First-principles data

UIBr3 [C2/m]; HSE06 hybrid DFT; calculated bandgap energy: 2.55 eV